Calculated properties

F1 Li1 O5 V2 (Cm) was studied in r2SCAN+rVV10, where its cell volume (18 atoms) equals 194.0 Å³.
Within DFT (r2SCAN), Ag3 Au2 (R-3m) is found to have a cell volume (hexagonal axes) of 260.0 Å³ and a number of atoms in the cell of 15.
Within r2SCAN+rVV10, Ba1 Ge3 Te4 (R-3m) is found to have a cell volume (hexagonal axes, Z = 3) of 721.7 Å³.
Within PET-OMat-S (machine-learned potential), Hg1 Pb1 Sn2 Te4 (P2/m) is found to have a cell volume (Z = 1) of 260.4 Å³ and a volume per atom of 32.56 Å³.
Within DFT (r2SCAN), DyPtSi3 (I4mm) is found to have a cell volume of 174.1 Å³, a number of formula units Z of 2 and a volume per atom of 17.41 Å³.
CaZn2TeO6 (R3) was studied in DFT (PBEsol), where its cell volume (hexagonal axes, Z = 3) equals 353.3 Å³.
Au1 Cs2 F5 (C2/m) was studied in DFT (r2SCAN), where its cell volume (16 atoms) equals 341.0 Å³.
DyNiSb (F-43m) was studied in DFT (PBEsol), where its cell volume (Z = 4) equals 246.0 Å³ and its volume per atom equals 20.50 Å³.
Ag2 Ca1 Zr2 (I4/mmm) was studied in hybrid DFT (HSE06), where its cell volume (Z = 2) equals 243.5 Å³ and its volume per atom equals 24.35 Å³.
CsHg4P2As (P4/mmm) was studied in SevenNet-0+D3(BJ) (machine-learned potential), where its cell volume (8 atoms) equals 217.0 Å³ and its volume per atom equals 27.12 Å³.
Within DFT (r2SCAN), thallium(I) telluride (P-3m1) is found to have a cell volume (Z = 1) of 109.0 Å³.
Within PET-OMAD-S (machine-learned potential), B2 Co3 Y1 (P6/mmm) is found to have a cell volume of 63.06 Å³ and a number of atoms in the cell of 6.
Within hybrid DFT (HSE06), Ni1 Ti1 Zr1 (P4/nmm) is found to have a cell volume of 98.31 Å³, a number of formula units Z of 2 and a volume per atom of 16.39 Å³.
Ag1 Cd1 S4 Tl1 Zn1 (Ama2) was studied in DFT (PBEsol), where its cell volume equals 745.8 Å³ and its number of atoms in the cell equals 32.
OsBr4 (Cmmm) was studied in DFT (r2SCAN), where its cell volume equals 297.0 Å³, its number of formula units Z equals 2 and its volume per atom equals 29.70 Å³.
Within SevenNet-l3i5 (machine-learned potential), aluminum tantalate (P1) is found to have a cell volume (24 atoms) of 308.7 Å³.
Within DFT (r2SCAN), TeO3 (R-3c) (remark: doubtful: two programs disagree under PBEsol) is found to have a cell volume (hexagonal axes) of 275.6 Å³, a number of atoms in the cell of 24 and a volume per atom of 11.48 Å³.
Within MACE-MPA-0 (machine-learned potential), SrPd2As3P (Imm2) is found to have a cell volume of 320.4 Å³ and a number of formula units Z of 2.
Within hybrid DFT (HSE06), Be1 Hg1 Te4 Zn2 (P-42m) is found to have a cell volume (8 atoms) of 228.9 Å³.
Cl10 K1 Li1 Sn4 (I422) was studied in DFT (PBEsol), where its cell volume equals 805.1 Å³ and its number of atoms in the cell equals 32.
Cd2 Se1 Te1 (R-3m) was studied in DFT (PBE), where its cell volume (hexagonal axes) equals 311.5 Å³, its number of formula units Z equals 3 and its volume per atom equals 25.96 Å³.
lutetium(III) telluride (P2<sub>1</sub>/m) was studied in DFT (PBEsol), where its cell volume equals 319.3 Å³ and its number of atoms in the cell equals 10.
Within DFT (r2SCAN), Pt6 Sc1 Zr1 (P6<sub>3</sub>/mmc) is found to have a cell volume of 257.0 Å³, a number of formula units Z of 2 and a volume per atom of 16.06 Å³.
Within PET-OMAD-S (machine-learned potential), AgGaTe2 (I-42d) is found to have a cell volume (Z = 4) of 480.1 Å³.